{"formula": "Hg3ZrTe2Br6", "sg": "R-3m, rhombohedral", "xc": "G₀W₀@r²SCAN", "calculated minimum direct gap minus fundamental gap from G0W0, excluding exciton binding [eV]": 0.05}
{"formula": "K4SeBr2", "sg": "R-3m, rhombohedral", "xc": "G₀W₀@r²SCAN", "calculated minimum direct gap minus fundamental gap from G0W0, excluding exciton binding [eV]": 0.11}
{"formula": "barium carbonate", "sg": "P4_12_12, tetragonal", "xc": "G₀W₀@r²SCAN", "calculated minimum direct gap minus fundamental gap from G0W0, excluding exciton binding [eV]": 0.02}
{"formula": "KGeBrCl2", "sg": "Pnma", "xc": "G₀W₀@r²SCAN", "calculated minimum direct gap minus fundamental gap from G0W0, excluding exciton binding [eV]": 0.07}
{"formula": "CsGaSe2-mC16", "xc": "G₀W₀@r²SCAN", "calculated minimum direct gap minus fundamental gap from G0W0, excluding exciton binding [eV]": 0.03}
{"formula": "ScInBr6", "sg": "R3, rhombohedral", "xc": "G₀W₀@r²SCAN", "calculated minimum direct gap minus fundamental gap from G0W0, excluding exciton binding [eV]": 0.00}